Computed values

At the hybrid DFT (HSE06) level, Co₄Zn₃Sn (No. 139) shows a unit cell volume (Z = 2) of 195.7 Å³.

According to DFT (PBEsol), NaLiNb₂S₄ (No. 164) has a unit cell volume of 131.5 Å³, a number of formula units Z of 1 and a volume per atom of 16.43 Å³.

At the WC level, Rb₂PbCl₄ (No. 12) shows a unit cell volume of 441.2 Å³ and a number of atoms in the cell of 14.

According to r²SCAN+U, PbNp(PO₄)₂ (No. 148) has a unit cell volume (hexagonal axes) of 476.3 Å³, a number of atoms in the cell of 36 and a volume per atom of 13.23 Å³.

At the PET-OMat-S (machine-learned potential) level, Sc4AsTe4 (C2/m) shows a unit cell volume of 479.1 Å³, a number of formula units Z of 2 and a volume per atom of 26.62 Å³.

According to MACE-MPA-0+D3(BJ) (machine-learned potential), 4H-CdI2 (P63mc) has a unit cell volume of 211.3 Å³ and a number of atoms in the cell of 6.

According to DFT (r2SCAN), Rb₂SnTa₂O₇ (No. 42) has a unit cell volume of 733.9 Å³ and a number of atoms in the cell of 48.

At the rev-vdW-DF2 level, V₂MoSe₂Te₄ (No. 156) shows a unit cell volume of 217.5 Å³, a number of formula units Z of 1 and a volume per atom of 24.17 Å³.

According to DFT-LDA, CuPO₂ (No. 122) has a unit cell volume of 176.5 Å³ and a number of atoms in the cell of 16.

At the DFT (r2SCAN) level, Y₃Mg₃AgAu₂ (No. 189) shows a unit cell volume (9 atoms) of 205.7 Å³ and a volume per atom of 22.86 Å³.

According to DFT (PBE), NaYAsBr (No. 160) has a unit cell volume (hexagonal axes) of 335.7 Å³ and a number of formula units Z of 3.

At the vdW-DF2 level, niningerite (MgS) shows a unit cell volume (Z = 4) of 149.0 Å³.

According to DFT (r2SCAN), KLuCr₂O₈ (No. 82) has a unit cell volume (Z = 2) of 300.5 Å³.

At the DFT (r2SCAN) level, BaZrN₂O₈ (No. 164) shows a unit cell volume of 162.2 Å³ and a number of atoms in the cell of 12.

At the DFT (r2SCAN) level, TiMoN₂ (No. 141) shows a unit cell volume (16 atoms) of 156.4 Å³.

According to hybrid DFT (HSE06), CdSe (No. 205) has a unit cell volume of 421.9 Å³ and a number of atoms in the cell of 16.

According to MACE-MPA-0 (machine-learned potential), GeTa2C2Sn (P3m1) has a unit cell volume of 101.0 Å³, a number of formula units Z of 1 and a volume per atom of 16.83 Å³.

At the PET-MAD-S 1.6 (machine-learned potential) level, Au₂Ag₇Ga₂ (No. 12) shows a unit cell volume (Z = 2) of 385.4 Å³.

At the MACE-MPA-0 (machine-learned potential) level, Hf2ZrTiO8 (I-42m) shows a unit cell volume of 269.3 Å³, a number of formula units Z of 2 and a volume per atom of 11.22 Å³.

At the SevenNet-l3i5 (machine-learned potential) level, La₂MnFeO₆ (No. 148) shows a unit cell volume (hexagonal axes) of 374.8 Å³ and a number of atoms in the cell of 30.

At the PET-OMat-S (machine-learned potential) level, TaGa2Al (I4/mmm) shows a unit cell volume (Z = 2) of 127.3 Å³ and a volume per atom of 15.91 Å³.

According to DFT (r2SCAN), MgSc3Pd2 (P4/mmm) has a unit cell volume (Z = 1) of 117.2 Å³ and a volume per atom of 19.53 Å³.

According to PBE+U, Na₇Co₂O₆ (No. 15) has a unit cell volume (Z = 4) of 883.2 Å³.

According to WC, CaAuCu4 (F-43m) has a unit cell volume (Z = 4) of 352.0 Å³ and a volume per atom of 14.67 Å³.